Computed values

TiO (P-62m) by LAK → cell volume 63.85 Å³, number of atoms in the cell 6, volume per atom 10.64 Å³
intermetallic NiRh₂Ti₃ (P-3m1) by DFT (PBEsol) → cell volume V 84.34 Å³, number of formula units Z 1, volume per atom 14.06 Å³
hafnium chromium silicide (HfCrSi) (Pnma) by DFT (r2SCAN) → unit-cell volume 190.0 Å³, number of atoms in the cell 12
intermetallic Ca₂RhZn₃ (R-3m) by TPSS → unit cell volume (hexagonal axes) 333.0 Å³, number of atoms in the cell 18
KYO2 (R-3m) by WC → unit cell volume (hexagonal axes) 189.3 Å³, number of formula units Z 3
intermetallic LaY₃Al₈ (I-42d) by DFT (PBE) → volume of the conventional unit cell 1004 Å³, number of atoms in the cell 48
intermetallic Sc₃Co₄Hg (R-3m) by SevenNet-0 (machine-learned potential) → unit cell volume (hexagonal axes, 24 atoms) 368.5 Å³
CsN₃O₄ (Pca2₁) by DFT (r2SCAN) → conventional cell volume 1053 Å³, number of formula units Z 8
intermetallic Ag₄Hg₅Al (P4/mmm) by MACE-MPA-0 (machine-learned potential) → volume of the conventional unit cell (Z = 1) 204.4 Å³, volume per atom 20.44 Å³
strontium arsenide (SrAs) (P6₃/mmc) by r²SCAN+rVV10 → unit-cell volume (4 atoms) 120.3 Å³
Ni₆OF₁₁ (Amm2) by r²SCAN+U → cell volume (Z = 2) 399.2 Å³
Tm2FeC4 (Ibam) by DFT (r2SCAN) → unit cell volume 343.3 Å³, number of atoms in the cell 28